Simulation summary

## Ba₂HgO₃ in R-3m
r2SCAN meta-GGA results
principal EFG component Vzz at the Ba site: 5.78 ×10²¹ V/m²
EFG asymmetry (Ba): 0.00
magnitude of e²qQ/h at the Ba site: 33.0 MHz
frequency of the uppermost Ba NQR line: 16.5 MHz

## CaAu5Ga2 in Immm, on the lattice of CaAu5Si2
rev-vdW-DF2 results
near-Fermi-level density of states (DOS, window half-width ≈ 0.2 eV): 0.434 states/eV per atom